| compound | space group | method | result |
|---|---|---|---|
| PbGeF₈ | C2/m, No. 12 | r²SCAN+rVV10 | unit cell volume (Z = 2) 251.3 Å³ |
| Ti3Mo3Co7 | R3m | DFT-PBEsol | volume of the conventional unit cell (hexagonal axes) 477.7 Å³; number of atoms in the cell 39; volume per atom 12.25 Å³ |